With DFT-r2SCAN, we obtain for tetragonal Nb3Rh2Pt (space group P4/mmm) a volume-normalized absorption cross section of a small nanosphere in water (400–700 nm) of 11 μm²/μm³ and a volume-normalized absorption cross section of a small nanosphere in water (700–1350 nm) of 4.4 μm²/μm³.
Calculations on Sc6SnAs3P2 (space group C2/m) with DFT-r2SCAN yield a volume-normalized absorption cross section of a small nanosphere in water (400–700 nm) of 14 μm²/μm³ and a volume-normalized absorption cross section of a small nanosphere in water (700–1350 nm) of 6.6 μm²/μm³.
Calculations on tetragonal CaYRh4Ge4 (space group P4/mmm) with DFT-r2SCAN yield a volume-normalized absorption cross section of a small nanosphere in water (400–700 nm) of 19 μm²/μm³ and a volume-normalized absorption cross section of a small nanosphere in water (700–1350 nm) of 6.1 μm²/μm³.
With DFT-r2SCAN, we obtain for MgAu2Zn4 (space group P42/mnm) a volume-normalized absorption cross section of a small nanosphere in water (400–700 nm) of 13 μm²/μm³ and a volume-normalized absorption cross section of a small nanosphere in water (700–1350 nm) of 3.0 μm²/μm³.
Calculations on tetragonal Ta2WRu5B2 (space group P4/mbm) with DFT-r2SCAN yield a volume-normalized absorption cross section of a small nanosphere in water (400–700 nm) of 5.6 μm²/μm³ and a volume-normalized absorption cross section of a small nanosphere in water (700–1350 nm) of 2.8 μm²/μm³.
Calculations on Ni3Ge2 (space group Cmcm) with DFT-r2SCAN yield a volume-normalized absorption cross section of a small nanosphere in water (400–700 nm) of 16 μm²/μm³ and a volume-normalized absorption cross section of a small nanosphere in water (700–1350 nm) of 5.4 μm²/μm³.
Calculations on tetragonal Ga5AlSn (space group P4/mmm) with DFT-r2SCAN yield a volume-normalized absorption cross section of a small nanosphere in water (400–700 nm) of 3.5 μm²/μm³ and a volume-normalized absorption cross section of a small nanosphere in water (700–1350 nm) of 0.93 μm²/μm³.
Calculations on cubic CaMg2In (space group F-43m) with DFT-r2SCAN yield a volume-normalized absorption cross section of a small nanosphere in water (400–700 nm) of 12 μm²/μm³ and a volume-normalized absorption cross section of a small nanosphere in water (700–1350 nm) of 3.2 μm²/μm³.